* HfCuAl (Imma): r2SCAN meta-GGA D(E_F) 0.55 per eV per atom